Q: What does HSE give for CdSc$_{2}$SiN$_{4}$ (I$\bar{4}$2m, no. 121) (external pressure of 10 GPa)?
A: The volume is 12.4 A^3/atom.

Q: What does N12 give for ordered Ge$_{1.5}$Si$_{1.5}$C (Pmm2, no. 25) (external pressure of 1.5 GPa)?
A: The volume is 15.2 A^3/atom.

Task: estimate the r²SCAN result for SrCuSbOSe$_{2}$ (P2$_{1}$/m, no. 11).
Answer: rms displacement of Sr along the a axis at 298 K 0.105 Å, b-axis RMS displacement of Sr at 298 K 0.092 Å, square root of the c-axis mean-square displacement (MSD) of Sr at 298 K 0.109 Å, rms displacement of Cu along the a axis at 298 K 0.134 Å, b-axis RMS displacement of Cu at 298 K 0.138 Å and square root of the c-axis mean-square displacement (MSD) of Cu at 298 K 0.133 Å

Q: What does r²SCAN give for Rh3IrGa4 (P4/mmm)?
A: The volume is 13.6 A^3/atom.

Task: estimate the r²SCAN result for Ra2Cu2US5 (C2/m).
Answer: net spin moment 0.00 μB/atom

Task: estimate the r²SCAN result for ZnRh2O4 (Fd-3m) (temperature: 300).
Answer: lattice thermal conductivity along the c axis at 300 K (BTE, r2SCAN) 52.62 W m-1 K-1 and ratio of lattice thermal conductivity to coefficient of linear thermal expansion at 300 K (r2SCAN) 10.22 MW/m

Q: What does r2SCAN+rVV10 with HSE06 band edges give for Se substituting for As (SeAs) in Ca$_{3}$AsCl$_{3}$ (Pm$\bar{3}$m, no. 221) (defect formation energy minimized over growth conditions) (remark: further charges may be stable)?
A: The ΔE$_{f}$(q = +1) with the Fermi energy at the VBM is -1.78 eV and the ΔE$_{f}$(q = 0) with the Fermi energy at the VBM is 0.85 eV.

Task: estimate the r²SCAN result for Ba$_{2}$Mn$_{3}$GaAs$_{4}$ (C222, no. 21).
Answer: G-modulus 25 GPa and tensile modulus 63 GPa

Q: What does r²SCAN give for NaLi$_{2}$AcAs$_{2}$ (P$\bar{3}$m1, no. 164)?
A: The zz component of the Na electric-field-gradient tensor in its principal axis system is -0.037 ×10²¹ V/m², the Na quadrupolar asymmetry parameter η$_{Q}$ is 0.00, the absolute value of eQV_zz/h at the sodium nucleus is 0.092 MHz, the position of the highest-frequency peak in the sodium NQR spectrum is 0.046 MHz, the zz component of the Li electric-field-gradient tensor in its principal axis system is 0.029 ×10²¹ V/m² and the Li quadrupolar asymmetry parameter η$_{Q}$ is 0.00.

Q: What does r2SCAN+U give for Zn$_{2}$FeWO$_{6}$ (P1, no. 1)?
A: The effective hole mass along a direction 15 degrees from the crystallographic b axis is 15 m0.

Q: What does r²SCAN give for SrWN$_{3}$ (P1, no. 1) (for T = 600 K)?
A: The median group speed of heat-carrying modes in the direction of best heat conduction is 2.0 km/s and the median lifetime of heat-carrying phonons along the direction of highest thermal conductivity is 4.0 ps.

Task: estimate the r2SCAN+rVV10 result for FrYHgSe$_{3}$ (Cmcm, no. 63).
Answer: energy above the hull (EAH) 0.0 meV per atom, mass per unit volume 6.57 g/cm³ and ΔE$_{f}$ with SOC -1.453 eV per atom

Task: estimate the HSE result for an interstitial Cl atom ($\mathrm{Cl_{i}}$) in non-crystalline Ta$_{0.2857}$O$_{0.7143}$ (site-averaged) (remark: this method missed its lab check; a learned potential made the glass).
Answer: vertical transition level (0 → -1) relative to the valence band maximum 3.49 eV, energy separation from the vertical 0 → -1 level up to the conduction band edge 1.39 eV, vertical transition level (-1 → 0) relative to the valence band maximum 0.25 eV and energy separation from the vertical -1 → 0 level up to the conduction band edge 4.63 eV

Q: What does PBEsol + spin-orbit coupling give for SrPtIn$_{6}$ (P4/mmm, no. 123)?
A: The T$_{c}$ using a Morel–Anderson pseudopotential μ* of 0.10 is 0.27 K and the T$_{c}$ using a Morel–Anderson pseudopotential μ* of 0.16 is 0.00 K.

Task: estimate the r²SCAN result for La$_{4}$Zn (I4/mmm, no. 139).
Answer: Drude plasma energy ħΩ_p 3.63 eV, v$_{F}$,rms 4.39 ×10⁵ m/s, ρ·λ 17.3 ×10⁻¹⁶ Ω m², minimum plasma frequency 2.33 eV, ω$_{p}$,max 4.13 eV and ρλ product along the best axis 13.5 ×10⁻¹⁶ Ω m²

Task: estimate the r2SCAN+rVV10 result for NaTlCuBr3 (P21/m).
Answer: energy above the hull (EAH) 33 meV per atom, cohesive energy 3.02 eV per atom, mass per unit volume 5.25 g/cm³ and ΔE$_{f}$ with SOC -0.977 eV per atom